At the r²SCAN with HSE06 band edges level, a S vacancy in KNbS$_{2}$ (No. 194) shows an emission FWHM at 300 K for hole capture in charge state -1 of 0.17 eV.
According to LDA (VWN), Ru$_{2}$TaZr (No. 123) has a density of states N(E) averaged over approximately E$_{F}$ ± 0.2 eV of 0.872 states/eV per atom and an average Fermi velocity of 3.223 10⁵ m/s.
According to r²SCAN+U+rVV10, BrCl$_{5}$Cs$_{2}$Mo (No. 107) (remark: without LO-TO splitting) has a highest phonon wavenumber at q = 0 (without LO–TO splitting) of 324 cm⁻¹.
At the DFT (r2SCAN) level, Ga$_{2}$HfO$_{8}$Sr$_{3}$ (No. 164) shows a calculated density of 5.87 g/cm³.
According to r²SCAN+rVV10 shifted to the HSE06 gap, As$_{4}$BeCdSn$_{2}$ (No. 121) has a computed absorption onset relative to the band gap of 0.08 eV, a direct absorption onset at α = 10 μm⁻¹ of 1.84 eV, a coefficient of direct absorption for 589 nm light of 20 per μm and an ideal solar cell efficiency for a 0.5 μm thick absorber with direct absorption only of 20.5 %.
According to r²SCAN+rVV10, Bi$_{2}$In$_{5}$ (No. 12) has an occupied Bi 6p band center relative to the Fermi level of -2.71 eV.
According to r²SCAN+rVV10, NpRb$_{2}$ScTe$_{4}$ (No. 10) has a b-axis hole effective mass of 0.24 mₑ and a hole eff. mass (3° from [101]) of 5.8 mₑ.
At the r²SCAN + SOC level, conduction electrons in Al$_{2}$As$_{2}$Ba (No. 14) shows a peak relaxation-time-normalized power factor at 300 K of 11 ×10¹⁰ W/(m K² s), a peak relaxation-time-normalized power factor at 600 K of 26 ×10¹⁰ W/(m K² s) and a peak relaxation-time-normalized power factor at 900 K of 36 ×10¹⁰ W/(m K² s).